First-principles data

With HLE16, we obtain for K3Ba6SbP2O3 in C2/m an average electron effective mass of 0.38 m_e.

Calculations on TiAgAl3 in P3m1 (at 15 GPa) with OFR2 yield a mean atomic volume of 15.8 A^3/atom.